Simulation summary

formula; space group; functional; ΔE(VB1–VB2) [eV]
C8H10Br2CdN6O2; P-1, triclinic; r2SCAN+rVV10; 0.00
C14H8ClCuN4; P2/c, monoclinic; r2SCAN+rVV10; 0.00
Mg3Si9B36C; R3m, rhombohedral; DFT-r2SCAN; 0.22
AgPdO2; P2/m, monoclinic; DFT-r2SCAN; 0.33
Mg2(Se2O5)(SeO3); P-1, triclinic; DFT-r2SCAN; 0.02
NaTlInCl3; P21/m, monoclinic; r2SCAN+rVV10; 1.77
Hf3O3N2; Cmc21; DFT-r2SCAN; 0.15
Ac3Ga5SnO14; P321, trigonal; DFT-r2SCAN; 0.00
Sc4O4S3; Amm2, orthorhombic; DFT-r2SCAN; 0.78
C7H5NO5; P-1; r2SCAN+rVV10; 0.04
Al2TeO6; P321, trigonal; DFT-r2SCAN; 0.00
PrP3O9·3H2O; P-6, hexagonal; DFT-r2SCAN; 0.08
C17H10Br2F2N6; P21/m, monoclinic; r2SCAN+rVV10; 0.00
Lu3AlO6; R-3; DFT-r2SCAN; 0.03
Cs3Rb3Zn2O5; Cm, monoclinic; DFT-r2SCAN; 0.00
Pa(SO4)2I; P-3m1; DFT-r2SCAN; 0.00
KTmTe2; R-3m; r2SCAN+rVV10; 0.00
Li2DyTmSe4; P2/m, monoclinic; DFT-r2SCAN; 0.01
Ra2ScO3F; I4mm; DFT-r2SCAN; 0.18
K6BrCl5; C2/m; r2SCAN+rVV10; 0.00
RbKPbO3; C2/c, monoclinic; DFT-r2SCAN; 0.00
K4AuBr2Cl; P2/m; r2SCAN+rVV10; 0.90
Na3PO3S; R3c, rhombohedral; DFT-r2SCAN; 0.00
Ca3MgS4; P4/mmm; DFT-r2SCAN; 0.00
KCuThSe2S; Cmcm, orthorhombic; r2SCAN+rVV10; 0.00
SrAu2GeSe4; I222, orthorhombic; r2SCAN+rVV10; 0.98
Na3DyY2S6; C2/m, monoclinic; DFT-r2SCAN; 0.00
C14H12O2; P-1; r2SCAN+rVV10; 0.00
Ba4PbTi3O12; Im-3m, cubic; DFT-r2SCAN; 0.00
C18H10F2N2O; P-1, triclinic; r2SCAN+rVV10; 0.00
Ho2SiO4Se; Pbcm, orthorhombic; DFT-r2SCAN; 0.00
Al7BN8; Cm; DFT-r2SCAN; 0.04